Calculated properties

According to HSE06, N on O's site next to Si on Ga's site in β-Ga2O3 (space group C2/m) (remark: shallow levels aren't counted) has a q_min (most negative stable charge) of 0 e. At the HSE06 level, the N_O–Na_i pair in alpha-quartz silicon(IV) oxide (remark: the host may rearrange around N_O–Na_i(-2); some electrons of N_O–Na_i(-2) may be the host's own; shallow levels aren't counted) shows a q_min (most negative stable charge) of -2 e. According to HSE06, the W_In defect in indium gallium zinc oxide (space group P2/m) (ordered alloy structure) (remark: shallow levels aren't counted) has a q_min (most negative stable charge) of 1 e. According to HSE06, Lu on Hf's site next to Y on Hf's site in monoclinic HfO2 (space group P21/c) (remark: shallow levels aren't counted) has a q_min (most negative stable charge) of -2 e. At the HSE06 level, Ta on Mo's site next to a vacancy of Mo in 2H-MoS2 (space group P63/mmc) (remark: Ta_Mo–v_Mo(-3) may not be converged; shallow levels aren't counted) shows a q_min (most negative stable charge) of -3 e. According to HSE06, the Ge_Si–H_i pair in beta-trisilicon tetranitride (space group P63/m) (remark: some electrons of Ge_Si–H_i(-3) may be the host's own; shallow levels aren't counted) has a q_min (most negative stable charge) of -3 e. At the HSE06 level, Li on Al's site next to Li on Al's site in wurtzite AlN (space group P63mc) (remark: Li_Al–Li_Al(-4) may not be converged; Li_Al–Li_Al can rearrange into a lower defect; shallow levels aren't counted) shows a q_min (most negative stable charge) of -4 e. At the HSE06 level, a vacancy of P next to interstitial H in zinc-blende GaP (space group F-43m) (remark: v_P–H_i(-2) can rearrange into a lower defect; v_P–H_i can rearrange into a lower defect; shallow levels aren't counted) shows a q_min (most negative stable charge) of -2 e. According to HSE06, the Hf_In–W_In pair in c-indium sesquioxide (remark: shallow levels aren't counted) has a q_min (most negative stable charge) of 3 e. At the HSE06 level, the N_O–Nb_Sn pair in rutile tin(IV) oxide (remark: shallow levels aren't counted) shows a q_min (most negative stable charge) of 0 e. At the HSE06 level, the Te_As–H_i pair in CuAu-I ordered As2GaIn (space group P-4m2) (ordered alloy structure) (remark: the host may rearrange around Te_As–H_i(0); shallow levels aren't counted) shows a q_min (most negative stable charge) of 0 e. At the HSE06 level, the V_Si–O_i pair in zinc-blende GeSi (space group F-43m) (ordered alloy structure) (remark: v_Si–O_i(-2) can rearrange into a lower defect; shallow levels aren't counted) shows a q_min (most negative stable charge) of -2 e. At the HSE06 level, the Be_Al–H_i pair in zinc-blende aluminium arsenide (remark: Be_Al–H_i(-2) is lower with its parts further apart; shallow levels aren't counted) shows a q_min (most negative stable charge) of -2 e. According to HSE06, the Si_Y–Si_Y pair in bixbyite yttrium(III) oxide (remark: the host may rearrange around Si_Y–Si_Y(-2); shallow levels aren't counted) has a q_min (most negative stable charge) of -2 e. At the HSE06 level, Mg on Hf's site next to Ti on Hf's site in HfZrO4 (space group Pc) (an ordered alloy) (remark: shallow levels aren't counted) shows a q_min (most negative stable charge) of -4 e.